Simulation summary

At the r²SCAN+SOC level, orthorhombic PbInRu (Imma, orthorhombic) shows a unit cell volume (Z = 4) of 269.5 Å³.
According to GGA-PBEsol, fluorite-type strontium difluoride has a unit-cell volume of 190.2 Å³, a number of formula units Z of 4 and a volume per atom of 15.85 Å³.